DFT results

r²SCAN gives La2Pd5Ga5 (Pmmm) a La 5d partial density of states at the Fermi level per eV per La atom of 0.79, a La 4f partial density of states at the Fermi level per eV per La atom of 0.087, a Pd 4d partial density of states at the Fermi level per eV per Pd atom of 0.27, a Ga 4s partial density of states at the Fermi level per eV per Ga atom of 0.044 and a Ga 4p partial density of states at the Fermi level per eV per Ga atom of 0.49.
r2SCAN+rVV10 gives a-Sb40Se60 (remark: a learned potential made the glass) a ρ of 5.209 g/cm^3, an E-modulus of 18.2 GPa, an average atomic coordination of 2.54 and a formation energy relative to the pure elements of -0.195 eV per atom.
MACE-MPA-0 (machine-learned potential) gives VCrGaC (P3m1) (ordered P3m1 structure with 17% unlike-atom pairs) a formation energy from the elements of -0.4 eV per atom.
r2SCAN with HSE06 band edges predicts that a S substitutional on P in beryllium diphosphide (BeP2) (C2/c) (at (0.17, 0.06, 0.92), Wyckoff 8f) has an emission linewidth at room temperature for hole capture by the 0 charge state of 0.34 eV.
r²SCAN gives C15 HfW2 (Fd-3m) a plasma frequency of 4.6 eV, an rms Fermi velocity of 0.64 ×10⁶ m/s, a DOS at EF summed over both spin channels of 0.36 per eV per atom, a λ of 0.20, an electron–phonon transport coupling constant λtr of 0.20 and a phonon energy ħω where cumulative λtr(ω) reaches λtr/2 of 18 meV.
SCAN predicts that InGaSSe(100) surface (Pmn21) (7.7-Å-thick slab) has a surface electron affinity χ of 4.6 eV.
LDA predicts that a Ga substitutional on B (site 4 of 4) in TiNb3B4 (Pmm2) (1/16 substitution) has a DOS within ~0.4 eV of EF of 0.315 states/eV per atom.
r²SCAN predicts that Lu2Nb2O7 (Fd-3m) has a computed electronic band gap of 0.0 eV.
r2SCAN+rVV10 with HSE06 band edges predicts that Fm-3m LiCl(100) on Cmcm BaZnOS(011) has a valence-band edge of the film above that of the substrate of -2.52 eV and a conduction-band edge of the film above that of the substrate of 1.99 eV.
r2SCAN+rVV10 shifted to the HSE06 gap predicts that GaTeS3 (P21/c) has a computed E_onset − Eg of 0.02 eV, a direct absorption edge (α = 10 μm⁻¹) of 0.69 eV and an ideal PCE at 0.5 μm absorber thickness (direct transitions only) of 22.3 %.
r²SCAN predicts that TaIr3 (P63/mmc) has a formation energy from the elements of -0.7 eV per atom.
r²SCAN gives AuHf in contact with a-SiO2 (remark: a learned potential made the glass) an effective work function of 4.17 eV, a vacuum WF of the gate electrode with the dielectric removed of 3.89 eV and a W_sep (unrelaxed) of 1.81 J m⁻².
HSE06 gives In3Te (Imma) a computed electronic band gap of 0.0 eV.
r²SCAN gives Ce2Rh3Si5 (Ibam) a density of states at the Fermi level of 0.63 per eV per atom.
CAM-B3LYP predicts that KPH (P1) (under uniaxial strain of -3% in the [100] direction) has a computed smallest direct gap of 5.452 eV.
r²SCAN gives Ba2InSn7 (P-4m2) an interband imaginary permittivity ε″ at 0.5 eV of 60, an interband imaginary permittivity ε″ at 0.75 eV of 37, an interband imaginary permittivity ε″ at 1 eV of 29, an interband imaginary permittivity ε″ at 1.25 eV of 25, an interband imaginary permittivity ε″ at 1.5 eV of 20 and an interband imaginary permittivity ε″ at 2 eV of 21.
r²SCAN predicts that CaLaMgAg (F-43m) has a reflection dip wavelength λ_dip of 420 nm and a reflectance at the dip of 37 %.
r2SCAN shifted to the HSE06 gap predicts that NaMg2NpO6 (R3) has a long-wavelength refractive index of 2.02, a high-frequency relative permittivity of 4.06, a n at 589 nm of 2.09, a Δn(λ → ∞) of 0.030, a birefringence (λ = 589 nm) of 0.037 and a V-number of 17.
r²SCAN predicts that cobalt hydrogencyanamide (CoC2N4H2) (Pnnm) has a magnetic transition temperature (MFA) of 44 K, a Weiss temperature θW of 44 K and an energy width of the spin-wave spectrum of 12 meV.
r2SCAN+U shifted to the HSE06 gap predicts that Rb3Li2VF8 (P-3m1) has a direct absorption edge (α = 1 μm⁻¹) of 5.79 eV, a computed E_onset − Eg of 2.14 eV, a direct absorption edge (α = 10 μm⁻¹) of 7.69 eV, a direct absorption coefficient at 589 nm of 0.00 per μm and an ideal PCE at 0.5 μm absorber thickness (direct transitions only) of 0.1 %.
r²SCAN predicts that Y3Mg3RhAu2 (P-62m) has a bulk modulus of 78 GPa.
r2SCAN+rVV10 gives amorphous Hf53Al36Sr11 oxide (remark: a learned potential made the glass) a ρ of 6.909 g/cm^3, an E-modulus of 123.595 GPa, an average cation coordination number of 5.753, a mean nearest-neighbour bond distance of 2.094 angstrom and a formation energy relative to the pure elements of -3.530 eV per atom.
r²SCAN gives LiNiSi(012) surface (Pnma) (ISPIN = 1) an E_surf of 1.1 J m⁻².
r²SCAN gives Be2Si2As3P(11-1) surface (C2) (top layer SiAs, then BeAs, from the bulk band edges) a surface electron affinity χ of 4.2 eV.